r2SCAN meta-GGA gives PtCd15 (P-6m2) a unit cell volume (16 atoms) of 327.8 Å³ and a volume per atom of 20.49 Å³.
r2SCAN meta-GGA predicts that La4PTe2O (P2/m) has a volume of the unit cell (8 atoms) of 223.1 Å³.